First-principles data

PBE+D3(BJ) run on α-SnO (P4/nmm) finished: cell volume V = 69.25 Å³, number of formula units Z = 2
GGA-PBEsol run on orthorhombic PtPd3 (No. 65) finished: conventional cell volume = 117.1 Å³, number of formula units Z = 2
DFT-LDA run on cubic LuPtSn (No. 216) finished: unit cell volume = 265.0 Å³, number of formula units Z = 4
r²SCAN run on orthorhombic Tl2Ca2O5 (No. 36) finished: cell volume V = 508.3 Å³, number of formula units Z = 4, volume per atom = 14.12 Å³